- LaNiAsN (space group P4/nmm): DFT (r2SCAN) volume of the unit cell 127.6 Å³, number of atoms in the cell 8